Within r2SCAN+U, tetragonal RbTi<sub>2</sub>F<sub>7</sub> (rubidium titanium fluoride) (P4/mmm, No. 123) is found to have a unit cell volume of 163.9 Å³, a number of atoms in the cell of 10 and a volume per atom of 16.39 Å³. Within r2SCAN meta-GGA, monoclinic Ba<sub>2</sub>Ca<sub>2</sub>SiGeSe<sub>8</sub> (Pm, No. 6) is found to have a unit cell volume of 402.4 Å³ and a number of formula units Z of 1.